Calculated properties

At the r2SCAN level, TiRu2Pt2Al3 in P4mm shows a unit cell volume of 112.8 Å³, a number of atoms in the cell of 8 and a volume per atom of 14.10 Å³.
At the r2SCAN level, Na2HoBiS4 in P2/m shows a unit cell volume (8 atoms) of 185.2 Å³ and a volume per atom of 23.15 Å³.
At the SevenNet-l3i5+D3(BJ) (machine-learned potential) level, Al3BP4 in P-43m shows a unit cell volume (8 atoms) of 137.9 Å³ and a volume per atom of 17.23 Å³.
At the r2SCAN level, Si(CN2)2 in Pn-3m, #224 shows a unit cell volume of 292.9 Å³ and a number of formula units Z of 2.
At the PBEsol level, SrNb2O6 in Pbam, #55 shows a unit cell volume of 237.9 Å³ and a number of formula units Z of 2.
According to r2SCAN, V2PdHgS4 in P312, #149 has a unit cell volume (Z = 3) of 407.9 Å³.
According to r2SCAN, MgSn3 in P6_3/mmc, #194 has a unit cell volume (Z = 2) of 202.8 Å³.
According to r2SCAN, VNb2Mn3 in P4/mmm, #123 has a unit cell volume (Z = 1) of 80.24 Å³ and a volume per atom of 13.37 Å³.
According to EAM (force field), TaCo2Cu in P4/mmm, #123 (remark: doubtful: it relaxed to a cell whose proportions differ from the given one's by over 8%) has a unit cell volume (Z = 1) of 49.54 Å³.
According to PET-OMat-S (machine-learned potential), Sc2AsS in P6_3/mmc, #194 has a unit cell volume of 156.4 Å³ and a number of atoms in the cell of 8.
At the r2SCAN level, MnFe4Co5 in C2/m, #12 shows a unit cell volume (20 atoms) of 230.0 Å³ and a volume per atom of 11.50 Å³.
According to r2SCAN-L, B2NP in P-4m2, #115 has a unit cell volume of 69.12 Å³, a number of formula units Z of 2 and a volume per atom of 8.640 Å³.